Ca2ThPuN4 (P2/m); r²SCAN; effective mass of holes at 10° to the c-axis: 0.69 m0; m$_h$* along b: 1.0 m0; hole mass 10° off the bc-plane normal: 2.6 m0
In2Ga2Ge (P4/mbm); r²SCAN; unscreened Drude plasma frequency ħω_p: 6.96 eV; minimum unscreened ħω_p over polarizations: 6.30 eV; energy of the lowest plasmon mode: 12.58 eV; −ε$_1$/ε$_2$ at 633 nm: 1.5; fraction of incident sunlight absorbed by an opaque specimen: 14 %; T$_{lum}$ (film thickness 10 nm): 11 %
Pt$_2$NiGe (No. 69), mobile electrons; r²SCAN with spin–orbit coupling (remark: The undoped crystal's own electrons and holes change the coefficient by 10 μV/K or more up to 10²¹ per cm³ at 300 K, up to 10²¹ at 600 K and up to 10²¹ at 900 K, and the second set's often at heavier doping and lower temperature too. Those values, of which some even have their sign reversed, hang on the overlap, and on giving electrons and holes the same relaxation time. HSE06 gives these bands no gap); S at carrier concentration 1e+18 cm⁻³ and T = 600 K: 19 uV/K; S at carrier concentration 1e+19 cm⁻³ and T = 600 K: 19 uV/K; S at carrier concentration 1e+20 cm⁻³ and T = 600 K: 15 uV/K; S at carrier concentration 1e+21 cm⁻³ and T = 600 K: -29 uV/K
BaMg$_6$Al$_2$ (No. 123), Au on the Mg site (Au$_\text{Mg}$) (14-fold site), doped with 2.08% gold; HSE; density of electronic states g(E) within roughly 0.4 eV on either side of the Fermi level: 0.376 states/eV per atom